DFT results

When GdVO4 (I41/amd) is calculated with DFT-r2SCAN, the S_vib(50 K) is 8.4 J/(mol K), the S_vib(100 K) is 32.4 J/(mol K), the S_vib(200 K) is 82.8 J/(mol K), the S_vib(298 K) is 123.0 J/(mol K), the S_vib(600 K) is 211.2 J/(mol K) and the S_vib(1000 K) is 283.2 J/(mol K). When Y2Si2O7 (Pnma) is calculated with DFT-r2SCAN, the S_vib(50 K) is 9 J/(mol K), the S_vib(100 K) is 40 J/(mol K), the S_vib(200 K) is 116 J/(mol K), the S_vib(298 K) is 183 J/(mol K), the S_vib(600 K) is 334 J/(mol K) and the S_vib(1000 K) is 464 J/(mol K). When HgCd₂SeS₂ (Cmc2₁) is calculated with r²SCAN+rVV10, the S_vib(50 K) is 55.8 J/(mol K), the S_vib(100 K) is 111.6 J/(mol K), the S_vib(200 K) is 193.2 J/(mol K), the S_vib(298 K) is 247.8 J/(mol K), the S_vib(600 K) is 349.2 J/(mol K) and the S_vib(1000 K) is 425.4 J/(mol K). When LiUO₂(BO₃) (P2₁/c) is calculated with DFT-r2SCAN, the S_vib(50 K) is 12.0 J/(mol K), the S_vib(100 K) is 39.2 J/(mol K), the S_vib(200 K) is 97.6 J/(mol K), the S_vib(298 K) is 148.0 J/(mol K), the S_vib(600 K) is 258.4 J/(mol K) and the S_vib(1000 K) is 352.0 J/(mol K). We ran r²SCAN+U on ScAlV₂O₆ (P1) and found that its S_vib(50 K) is 3 J/(mol K), its S_vib(100 K) is 21 J/(mol K), its S_vib(200 K) is 82 J/(mol K), its S_vib(298 K) is 146 J/(mol K), its S_vib(600 K) is 292 J/(mol K) and its S_vib(1000 K) is 412 J/(mol K). When double perovskite strontium copper tellurate (Sr2CuTeO6) is calculated with DFT-r2SCAN, the S_vib(50 K) is 16 J/(mol K), the S_vib(100 K) is 62 J/(mol K), the S_vib(200 K) is 153 J/(mol K), the S_vib(298 K) is 226 J/(mol K), the S_vib(600 K) is 380 J/(mol K) and the S_vib(1000 K) is 502 J/(mol K). We ran r²SCAN+U on CoMn(PO4)2 (P21/m) and found that its S_vib(50 K) is 8 J/(mol K), its S_vib(100 K) is 37 J/(mol K), its S_vib(200 K) is 113 J/(mol K), its S_vib(298 K) is 181 J/(mol K), its S_vib(600 K) is 342 J/(mol K) and its S_vib(1000 K) is 481 J/(mol K). We ran DFT-r2SCAN on Sr₃V₂H₂O₅ (Immm) and found that its S_vib(50 K) is 12 J/(mol K), its S_vib(100 K) is 55 J/(mol K), its S_vib(200 K) is 151 J/(mol K), its S_vib(298 K) is 230 J/(mol K), its S_vib(600 K) is 403 J/(mol K) and its S_vib(1000 K) is 545 J/(mol K).